{"compound": "La3PdGe3", "space_group": "C2/m, #12", "method": "r2SCAN", "density of states at the Fermi level [per eV per atom]": 0.31}
{"compound": "Cr2Ni3Rh4", "space_group": "C2/m, #12", "method": "r2SCAN", "density of states at the Fermi level [per eV per atom]": 0.89}